Computed values

CsTlSnF6 [P312] / HSE06+BSE / binding energy of the lowest direct exciton 2.047 eV / energy of the lowest bright exciton 4.057 eV / refractive index at 589 nm with excitons 1.657
CdCl₂ [I4̄2d] / HSE06+BSE / binding energy of the lowest direct exciton 0.602 eV / energy of the lowest bright exciton 3.742 eV / refractive index at 589 nm with excitons 1.951 [observed: CdCl2 (R-3m): exciton binding energy 0.5 eV, refractive index 1.85 (at 589 nm, middle principal value)]
post-aragonite CaCO₃ / HSE06+BSE / binding energy of the lowest direct exciton 1.848 eV / refractive index at 589 nm with excitons 1.840 [observed: CaCO3 (calcite): refractive index 1.658 (at 589 nm, one index of a birefringent crystal)]
LiTaF₆ [C2/m] / HSE06+BSE / binding energy of the lowest direct exciton 3.905 eV / energy of the lowest bright exciton 5.871 eV / refractive index at 589 nm with excitons 1.526
AlBr₂ [C2/m], on the lattice of GaBr2 / HSE06+BSE / binding energy of the lowest direct exciton 1.016 eV / energy of the lowest bright exciton 3.606 eV / refractive index at 589 nm with excitons 2.007
Na₂CaGeCl₆ [R3], -1.5% biaxial strain in the (0001) plane / HSE06+BSE / binding energy of the lowest direct exciton 0.920 eV / energy of the lowest bright exciton 4.217 eV / refractive index at 589 nm with excitons 2.013
Ag₂PbGeCl₆ [R3] / G0W0+BSE / binding energy of the lowest direct exciton 1.062 eV / energy of the lowest bright exciton 4.525 eV / refractive index at 589 nm with excitons 1.975
YScO₄ [Cm], +2% biaxial strain in the (010) plane, other dimensions held / HSE06+BSE / binding energy of the lowest direct exciton 1.235 eV / energy of the lowest bright exciton 4.126 eV / refractive index at 589 nm with excitons 2.110